{"formula": "Ba₂ZnBi₂ (110)/CuInSe₂ (101) junction", "xc": "r2SCAN+rVV10", "work of separation [J/m²]": 0.802, "shortest distance across [Å]": 2.76, "interface dipole [eV]": -2.75}